Computed values

r²SCAN gives the (100) surface of sulvanite copper niobium selenide (terminated by half a plane of Cu over 2 Se, from the bulk band edges) a VBM depth below vacuum of 4.70 eV.
HSE predicts that the (001) surface of Ga2AlSb3 (I-4m2, no. 119) (terminated by half a plane of Ga over Sb and Ga, from the bulk band edges) has a VBM depth below vacuum of 4.68 eV.